## rutile GeO2 [P42/mnm]
PET-OMat-S (machine-learned potential) results
unit cell volume: 58.56 Å³
number of atoms in the cell: 6

## BeSe [P4/nmm]
PET-OMAD-S+D3(BJ) (machine-learned potential) results
unit cell volume (4 atoms): 67.53 Å³

## GeSn2N4 [P21/m]
PET-OMat-S (machine-learned potential) results
unit cell volume: 218.8 Å³
number of atoms in the cell: 14
volume per atom: 15.63 Å³

## Ti2Pd2SiGe [Pmn21]
HSE06 results
unit cell volume: 179.5 Å³
number of formula units Z: 2

## L12 VNi3 [Pm-3m]
r2SCAN+rVV10 results
unit cell volume: 43.57 Å³
number of atoms in the cell: 4

## Ni2PtFe [P4/mmm]
r2SCAN results
unit cell volume: 49.03 Å³
number of atoms in the cell: 4

## SrCP2 [R-3m]
PBEsol results
unit cell volume (hexagonal axes): 358.0 Å³
number of formula units Z: 3
volume per atom: 29.84 Å³

## K2SeS [P63mc]
PET-OMAD-S (machine-learned potential) results
unit cell volume: 247.4 Å³
number of atoms in the cell: 8
volume per atom: 30.92 Å³

## Al3Co4Si4 [I-43m]
MS-B86bl results
unit cell volume: 307.5 Å³
number of atoms in the cell: 22
volume per atom: 13.98 Å³

## PbCdSnTe4 [R3m]
SevenNet-l3i5 (machine-learned potential) results
unit cell volume (hexagonal axes): 680.1 Å³
number of atoms in the cell: 21
volume per atom: 32.39 Å³

## ordered Si0.5Ge2.5N4 [R-3m]
PBEsol results
unit cell volume (hexagonal axes): 408.8 Å³
number of atoms in the cell: 42
volume per atom: 9.734 Å³

## BaMgGa4 [P6/mmm]
r2SCAN results
unit cell volume (6 atoms): 137.0 Å³
volume per atom: 22.83 Å³